Computed values

1. MoMgF6 [R-3]: r²SCAN unit cell volume (hexagonal axes, Z = 3) 318.2 Å³, volume per atom 13.26 Å³